DFT results

HSE06 gives the (001) surface of ScGa7N8 (Cm) (ending in Ga2N2 over Ga2N2 and Ga2N2, from the bulk band edges) a surface ionization potential of 6.74 eV.

r²SCAN gives the (110) surface of GeO2 (I-42d) a surface ionization potential of 8.08 eV.